DFT results

Compound & Space group & Theory & Pressure dependence ∂νi/∂P of the highest-frequency vibration [cm-1/GPa] & Mode gamma of the highest-energy phonon & Bulk modulus B [GPa] \\
\hline
AgZnF₄ & P2₁/c & DFT-r2SCAN & 6.2 & 1.01 & 82 \\